Calculated properties

Compound & Space group & Theory & Remark & Total magnetic moment [μB per formula unit] \\
\hline
weberite-type La$_3$O$_7$Ta & - & r2SCANh & - & 0.00 \\
B$_{24}$Li$_5$Ti$_{10}$ & P2/m, no. 10 & r²SCAN & - & 0.00 \\
Rh$_2$ZnZr & Fm-3m, no. 225 & r²SCAN & - & 0.00 \\
NpO$_2$Se$_2$Th & Imma, no. 74 & HSE06 & another spin order may be lower & 3.0 \\